First-principles data

* CdCu₄Ho(111) surface (space group F4̄3m), outermost layer a half-occupied layer of Cd, subsurface Cu: r2SCAN work function 4.2 eV